With r²SCAN with spin–orbit coupling, we obtain for CoNiPdPt (#119) an orbital contribution to the Pt magnetic moment with spins oriented along the a axis of 0.130 μB. Calculations on CoZr3 (#63) with r²SCAN with spin–orbit coupling yield a mL(Co) with spins along the c direction of 0.040 μB. With r²SCAN with spin–orbit coupling, we obtain for Fe5Pt6Al (Cmmm) a mL(Al) with spins along the c direction of 0.000 μB. Calculations on AuCo8 (#139) with r²SCAN with spin–orbit coupling yield a mL(Au) with spins along the c direction of 0.039 μB and an orbital contribution to the Au magnetic moment with spins oriented along the a axis of 0.040 μB. With r²SCAN with spin–orbit coupling, we obtain for CoFe3P4 (#6) an orbital moment μL of Co for b-axis magnetisation of 0.008 μB. With r²SCAN with spin–orbit coupling, we obtain for Co6TeY12 (#204) an orbital contribution to the Y magnetic moment with spins oriented along the a axis of -0.003 μB and an orbital contribution to the Co magnetic moment with spins oriented along the a axis of 0.042 μB. With r²SCAN with spin–orbit coupling, we obtain for C18H26CuN4O4 (#2) an orbital contribution to the Cu magnetic moment with spins oriented along [0.25 1 −0.91] of 0.021 μB and an orbital contribution to the Cu magnetic moment with spins oriented along [1 −0.95 −0.50] of 0.022 μB. With r²SCAN with spin–orbit coupling, we obtain for Co4Ga5Ni (#123) an orbital contribution to the Ni magnetic moment with spins oriented along the a axis of 0.006 μB and a mL(Ni) with spins along the c direction of 0.001 μB. Calculations on CoRuScZr (#216) with r²SCAN with spin–orbit coupling yield a mL(Co) with spins along the c direction of 0.041 μB, a mL(Ru) with spins along the c direction of 0.005 μB, an orbital contribution to the Co magnetic moment with spins oriented along the a axis of 0.042 μB and an orbital contribution to the Ru magnetic moment with spins oriented along the a axis of 0.004 μB. With r²SCAN with spin–orbit coupling, we obtain for BaCsMnS4 (#11) an orbital moment μL of Mn for b-axis magnetisation of -0.007 μB. Calculations on CoFe2Ti3 (#164) with r²SCAN with spin–orbit coupling yield a mL(Co) with spins along the c direction of 0.041 μB and an orbital contribution to the Co magnetic moment with spins oriented along the a axis of 0.041 μB. Calculations on FeMn3 (#71) with r²SCAN with spin–orbit coupling yield an orbital moment μL of Fe for b-axis magnetisation of 0.028 μB. Calculations on Ga2Hf3N2V (#156) with r²SCAN with spin–orbit coupling yield a mL(V) with spins along the c direction of -0.017 μB and an orbital contribution to the V magnetic moment with spins oriented along the a axis of -0.019 μB. With r²SCAN with spin–orbit coupling, we obtain for AlCo2Zr2 (#127) a mL(Co) with spins along the c direction of 0.050 μB and an orbital contribution to the Co magnetic moment with spins oriented along the a axis of 0.053 μB. With r²SCAN with spin–orbit coupling, we obtain for Cr2PdPt9 (#123) a mL(Cr) with spins along the c direction of 0.108 μB and an orbital contribution to the Cr magnetic moment with spins oriented along the a axis of 0.117 μB. Calculations on GeNi3Ta2 (#194) with r²SCAN with spin–orbit coupling yield a mL(Ta) with spins along the c direction of -0.050 μB, a mL(Ni) with spins along the c direction of 0.050 μB, an orbital contribution to the Ta magnetic moment with spins oriented along the a axis of -0.048 μB and an orbital contribution to the Ni magnetic moment with spins oriented along the a axis of 0.050 μB.